Computed values

- L21 AlHfPd₂: HSE06, corrected for spin-orbit coupling energy of formation -0.94 eV/atom
- K₂Cu₃ZnP₃O₁₂F (space group P2₁/m): r2SCAN hole mass (at 2° from the normal to the bc plane) 4.6 m_e, hole mass (along b) 17 m_e
- AlMnSi (space group I4mm): HSE06 calculated least direct gap 2.32 eV, calculated band gap with spin-orbit coupling 2.02 eV
- GdCo2Si2 (space group I4/mmm): r2SCAN bulk modulus 151 GPa
- Sc3InN2 (space group P63/mmc): r2SCAN permittivity at 633 nm (ε1) -0.88, permittivity at 633 nm (ε2) 15
- (010) Au₃CaBa surface (space group Cmcm), Ca termination above Au: r2SCAN work function 2.74 eV
- RuCs₂Br₅Cl (space group I4mm): r²SCAN+rVV10 shifted to the HSE06 gap calculated onset above band gap 0.95 eV, onset of direct absorption at 10 per μm 2.78 eV, direct absorption at 589 nm 0.0050 per μm, efficiency of an ideal solar cell 0.5 μm thick by direct absorption 7.8 %
- As₂Te₃ (space group P2₁/c), temperature: 300, bands: hse06, carriers: holes, doping: 19: strained cells' levels (r²SCAN, without spin-orbit coupling) holes' deformation potential 1.7 eV